Computed values

1. willemite-II silicon nitride in I$\bar{4}$3d: vdW-DF-cx unit-cell volume (28 atoms) 273.4 Å³
2. calcium disulfide in Immm: r2SCAN unit-cell volume (Z = 2) 141.2 Å³, volume per atom 23.54 Å³